r2SCAN predicts that W4CrFePtCu (P21/m) has a formation energy per atom of -0.03 eV atom⁻¹.